DFT results

Compound & Symmetry & Functional & Result \\
\hline
Pd2GeSi & Pmc21 & TPSS & volume of the unit cell 123.4 Å³; number of atoms in the cell 8 \\
orthorhombic BaMg$_{2}$SeS$_{2}$ & #71 & LDA & cell volume V 274.7 Å³; number of formula units Z 2; volume per atom 22.90 Å³ \\